Q: What does DFT (r2SCAN) give for Y7Pt2S2 in Imm2?
A: The unit cell volume is 541.9 Å³, the number of formula units Z is 2 and the volume per atom is 24.63 Å³.

Task: estimate the DFT (r2SCAN) result for RaPt in P6_3/mmc.
Answer: volume of the conventional unit cell (4 atoms) 130.0 Å³

Q: What does DFT-PBE give for Tm2Co3PtSi4 in P-4m2?
A: The unit cell volume is 149.7 Å³, the number of atoms in the cell is 10 and the volume per atom is 14.97 Å³.

Task: estimate the DFT-PBEsol result for orthorhombic ruthenium diboride.
Answer: unit-cell volume 53.04 Å³ and number of atoms in the cell 6

Q: What does r2SCANh give for Be3TaN3 in P-6m2?
A: The unit cell volume (Z = 1) is 54.95 Å³.

Task: estimate the EAM (force field) result for PtCo2Ni in P4/mmm.
Answer: cell volume V (4 atoms) 46.87 Å³

Q: What does PW91 give for ZrSi3O8 in P2/m?
A: The volume of the unit cell is 110.7 Å³ and the number of atoms in the cell is 12.

Task: estimate the r2SCAN+D3(BJ)-ATM result for baddeleyite-type TiO2 in P21/c.
Answer: unit-cell volume (Z = 4) 115.2 Å³ and volume per atom 9.599 Å³

Q: What does r2SCAN+rVV10 give for C14H19NO in Pc?
A: The cell volume V is 574.0 Å³ and the number of formula units Z is 2.

Q: What does r2SCAN+D4 give for (N2H4)(As4S4) in C2?
A: The unit cell volume (28 atoms) is 522.8 Å³ and the volume per atom is 18.67 Å³.

Task: estimate the revPBE+D3 result for Fe2VSn in Fm-3m.
Answer: unit cell volume (Z = 4) 207.7 Å³

Q: What does r2SCAN+rVV10 give for silicon monotelluride in C2/m?
A: The cell volume is 248.5 Å³ and the number of formula units Z is 4.